Computed values

PBEsol gives AlGa₃In₂Sb₆ (space group Cm) a heat of formation of -0.1 eV per atom.
r2SCAN predicts that CsFeF3 (space group Cm) has a heat of formation of -2.6 eV per atom.
r2SCAN predicts that GdSi₂ (space group P6/mmm) has a heat of formation of -0.6 eV per atom.
MACE-MPA-0 (machine-learned potential) gives eta2-CuAl a heat of formation of -0.2 eV per atom. In experiments on CuAl (C2/m), the formation enthalpy is -9.8 kcal/mol, or -0.212 eV/atom (298 K).